Within r2SCAN meta-GGA, Bi2Ca6ON [Fm-3m] is found to have an ε2^inter(3 eV) of 8.5 and an ε2^inter(5 eV) of 7.9. Within r2SCAN meta-GGA, AgLa2Si3 [Imm2] is found to have an ε2^inter(0.5 eV) of 29, an ε2^inter(0.75 eV) of 32, an ε2^inter(1 eV) of 22, an ε2^inter(1.25 eV) of 27, an ε2^inter(1.5 eV) of 21 and an ε2^inter(2 eV) of 17. Within r2SCAN meta-GGA, PtErGe [Pnma] is found to have an ε2^inter(0.5 eV) of 28, an ε2^inter(0.75 eV) of 24, an ε2^inter(1 eV) of 21, an ε2^inter(1.25 eV) of 16, an ε2^inter(1.5 eV) of 18 and an ε2^inter(2 eV) of 14. Within r2SCAN meta-GGA, Ba2AuGa3 [Fmmm] is found to have an ε2^inter(0.5 eV) of 27, an ε2^inter(0.75 eV) of 30, an ε2^inter(1 eV) of 26, an ε2^inter(1.25 eV) of 24, an ε2^inter(1.5 eV) of 20 and an ε2^inter(2 eV) of 9.6. Ni3Rh2B2 [C2/m] was studied in r2SCAN meta-GGA, where its ε2^inter(0.5 eV) equals 96, its ε2^inter(0.75 eV) equals 75, its ε2^inter(1 eV) equals 52, its ε2^inter(1.25 eV) equals 37, its ε2^inter(1.5 eV) equals 28 and its ε2^inter(2 eV) equals 20. Sc2NS [P63/mmc] was studied in r2SCAN meta-GGA, where its ε2^inter(0.5 eV) equals 0.07, its ε2^inter(0.75 eV) equals 0.43, its ε2^inter(1 eV) equals 1.7, its ε2^inter(1.25 eV) equals 5.5, its ε2^inter(1.5 eV) equals 7.3 and its ε2^inter(2 eV) equals 9.0. Within r2SCAN meta-GGA, Rh2NiY4 [R-3m] is found to have an ε2^inter(3 eV) of 10 and an ε2^inter(5 eV) of 9.5. CuPt2W [P4/mmm] was studied in r2SCAN meta-GGA, where its ε2^inter(0.5 eV) equals 54, its ε2^inter(0.75 eV) equals 47, its ε2^inter(1 eV) equals 40, its ε2^inter(1.25 eV) equals 37, its ε2^inter(1.5 eV) equals 40 and its ε2^inter(2 eV) equals 24. InPt2Mg3 [Cmmm] was studied in r2SCAN meta-GGA, where its ε2^inter(0.5 eV) equals 77, its ε2^inter(0.75 eV) equals 57, its ε2^inter(1 eV) equals 41, its ε2^inter(1.25 eV) equals 30, its ε2^inter(1.5 eV) equals 22 and its ε2^inter(2 eV) equals 12. Within r2SCAN meta-GGA, ordered ScPtIn1.5Ga0.5 [Cm] is found to have an ε2^inter(0.5 eV) of 37, an ε2^inter(0.75 eV) of 28, an ε2^inter(1 eV) of 30, an ε2^inter(1.25 eV) of 30, an ε2^inter(1.5 eV) of 26 and an ε2^inter(2 eV) of 19. Within r2SCAN meta-GGA, Zn3Pt2 [C2/m] is found to have an ε2^inter(3 eV) of 9.5 and an ε2^inter(5 eV) of 7.6. Within r2SCAN meta-GGA, Nb4ZrS8 [P63/mmc] is found to have an ε2^inter(0.5 eV) of 1.9, an ε2^inter(0.75 eV) of 4.3, an ε2^inter(1 eV) of 7.1, an ε2^inter(1.25 eV) of 7.5, an ε2^inter(1.5 eV) of 13 and an ε2^inter(2 eV) of 8.9. Sr10Si10O [Immm] was studied in r2SCAN meta-GGA, where its ε2^inter(3 eV) equals 12 and its ε2^inter(5 eV) equals 7.2. Within r2SCAN+rVV10, MnCaC [P4/nmm] is found to have an ε2^inter(3 eV) of 5.2 and an ε2^inter(5 eV) of 6.4. Ni2Ta4N [Fd-3m] was studied in r2SCAN meta-GGA, where its ε2^inter(3 eV) equals 17 and its ε2^inter(5 eV) equals 13. Within r2SCAN meta-GGA, Zn2AuCu2 [P4/mbm] is found to have an ε2^inter(0.5 eV) of 56, an ε2^inter(0.75 eV) of 52, an ε2^inter(1 eV) of 37, an ε2^inter(1.25 eV) of 25, an ε2^inter(1.5 eV) of 15 and an ε2^inter(2 eV) of 20.